Calculated properties

r²SCAN+rVV10, averaged at 300 K predicts that AgCdScI6 (P1) has a ⟨m_h*⟩ of 1.28 m0.
r²SCAN+rVV10, averaged at 300 K gives MnSbTe2I (P3m1, trigonal) a ⟨m_h*⟩ of 0.81 m0.
r²SCAN, averaged at 300 K gives Sn3Se2S (P2_1/m, monoclinic) a ⟨m_h*⟩ of 0.17 m0.
r²SCAN, averaged at 300 K predicts that Al2CO (Pna2_1, orthorhombic) has a ⟨m_h*⟩ of 1.30 m0.